DFT results

| formula | symmetry | method | remark | formation energy [eV per atom] |
|---|---|---|---|---|
| Cr4SnS8 | F-43m | DFT-LDA | doubtful: it includes the strain energy of another functional's geometry | -0.57 |